Simulation summary

At the r²SCAN level, Ba<sub>2</sub>CaF<sub>8</sub> in C2/m shows a volume of 16 Å³/atom.
According to r²SCAN with spin–orbit coupling, CdAlSbSe in R3m (remark: The undoped crystal's own electrons and holes change the coefficient by 10 μV/K or more up to 10¹⁸ per cm³ at 900 K, and the second set's often at heavier doping and lower temperature too. Those values hang on the gap, and on giving electrons and holes the same relaxation time. r2SCAN usually makes a gap too narrow. HSE06 gives these bands a gap of 1.06 eV) has a undoped Seebeck coefficient with scattering by density of states (600 K) of -590 μV/K and a undoped Seebeck coefficient with scattering by density of states (900 K) of -419 μV/K.
According to DD-RSH-CAM, a Sr vacancy defect in SrLaMgTaO<sub>6</sub> in Pc has a transition level above valence band (+2/+1) of 1.90 eV, a transition level below conduction band (+2/+1) of 5.28 eV, a transition level above valence band (-1/-2) of 2.29 eV and a transition level below conduction band (-1/-2) of 4.89 eV.
At the r²SCAN+rVV10 level, V(110) in contact with BeAl<sub>2</sub>O<sub>4</sub>(100) (remark: this method failed a lab check: a work of adhesion's change between two substrates) shows a work of separation of 2.21 J/m², a work of adhesion (at most twice the metal's surface energy) of 2.21 J/m² and a contact angle of 104 degrees.
According to r²SCAN, a neutral O vacancy defect in Gd<sub>2</sub>ReO<sub>5</sub> in P4/n (Wyckoff 2a, (x, y, z) = (0.25, 0.75, 0), O-rich chemical potentials) has a unrelaxed formation energy of 6.12 eV and a change of net moment of 0.0 μB.
According to r²SCAN with spin–orbit coupling, electrons in HfSn2F8 in C2/m has a Seebeck coefficient at 900 K (doping 1e+18 per cm³) of -746 μV/K, a Seebeck coefficient at 900 K (doping 1e+19 per cm³) of -548 μV/K, a Seebeck coefficient at 900 K (doping 1e+20 per cm³) of -350 μV/K and a Seebeck coefficient at 900 K (doping 1e+21 per cm³) of -152 μV/K.
According to r²SCAN with HSE06 band edges, Li at an interstitial site in MgSO<sub>4</sub> (magnesium sulfate) in Cmcm (growth conditions most conducive to defect formation) (remark: further charges may be stable) has a formation energy with Fermi level at valence band top (charge +1) of -2.87 eV.
At the r²SCAN+rVV10 level, BiGaO2(CO3) in Pnma shows an energy of formation of -1.7 eV/atom.
According to r²SCAN, a (010)-oriented Nb<sub>4</sub>PtZn<sub>2</sub> surface in Cmmm has a surface energy of 2.3 J/m2.
According to r²SCAN with HSE06 band edges, K at the Ba position in BaGa<sub>2</sub>Si<sub>2</sub>O<sub>8</sub> in C2/c (growth conditions most conducive to defect formation) (remark: further charges may be stable) has a formation energy with Fermi level in mid gap of 0.42 eV.
According to r²SCAN+rVV10, In4Sb2S9 in P-3c1 has a volume of 23 Å³/atom.
According to OFR2, VMn<sub>2</sub> in I4/mmm has an energy of formation of -0.1 eV/atom.
At the r²SCAN level, HfZrO<sub>4</sub> (HZO) in Cmmm (pressurized to 3 GPa) (remark: without LO-TO splitting) shows a top optical phonon of 812 cm-1.
At the r²SCAN+rVV10 shifted to the HSE06 gap level, Ga4GeSe7 in Pc shows a calculated onset above band gap of 0.12 eV, an onset of direct absorption at 10 per μm of 3.22 eV, a direct absorption at 589 nm of 0.00 per μm and an efficiency of an ideal solar cell 0.5 μm thick by direct absorption of 8.7 %.
At the r²SCAN+rVV10 level, KHf<sub>3</sub>O<sub>2</sub>N<sub>2</sub> in R-3m shows a net moment of 0.0 μB/atom.
According to r²SCAN, Ni3Sn2As2 in R-3m has an electrons per atom (filled shells, Ni 3d) of 8.9, a band centre from the Fermi level (filled shells, Ni 3d) of -2.23 eV, an electrons per atom (filled shells, Sn 5s) of 1.6, a band centre from the Fermi level (filled shells, Sn 5s) of -7.44 eV, an electrons per atom (filled shells, Sn 5p) of 2.5 and a band centre from the Fermi level (filled shells, Sn 5p) of -3.96 eV.
At the r²SCAN level, ScRe<sub>3</sub>N<sub>6</sub> in Cm shows a volume of 12 Å³/atom.
At the r²SCAN level, CaH<sub>4</sub>C<sub>4</sub>O<sub>6</sub> (calcium tartrate) in C222<sub>1</sub> shows a largest Pockels coefficient of 1.02 pm/V, a largest n3r of 4.27 pm/V and a largest n3r over the permittivity along the field of 0.81 pm/V.
At the r²SCAN+rVV10 level, the graphite–single-layer PtS<sub>2</sub> interface shows a unrelaxed work of separation of 0.306 J/m², a spacing of 3.38 Å, a work function of the contact of 4.31 eV and a change of vacuum level on adding the sheet of 0.459 eV.
According to r²SCAN+rVV10, C<sub>2</sub>H<sub>8</sub>N<sub>10</sub>O<sub>2</sub> in P2<sub>1</sub>/c has a distance to the next valence band of 0.00 eV.
According to r²SCAN, YbRhO<sub>3</sub> in Cmcm has a states at the Fermi level per eV per atom of its element (Yb 5d) of 0.027, a states at the Fermi level per eV per atom of its element (Yb 4f) of 1.90, a states at the Fermi level per eV per atom of its element (Rh 4d) of 0.52 and a states at the Fermi level per eV per atom of its element (O 2p) of 0.11.
At the MACE-MPA-0+D3(BJ) (machine-learned potential) level, Cu<sub>4</sub>Sn<sub>2</sub>Se<sub>3</sub>STe<sub>2</sub> in P1 shows an energy of formation of -0.2 eV/atom.
According to r²SCAN, Y<sub>2</sub>NiAuGa<sub>4</sub> in Amm2 has an electrons per atom (filled shells, Y 4d) of 2.2, a band centre from the Fermi level (filled shells, Y 4d) of -2.72 eV, an electrons per atom (filled shells, Ni 3d) of 8.8, a band centre from the Fermi level (filled shells, Ni 3d) of -1.88 eV, an electrons per atom (filled shells, Au 5d) of 9.4 and a band centre from the Fermi level (filled shells, Au 5d) of -5.78 eV.
At the r²SCAN+rVV10 level, PtIrGeSi in Pm (+0.75% biaxial strain in the (010) plane) shows a density of states within about 0.2 eV of the Fermi level of 0.152 states/eV per atom.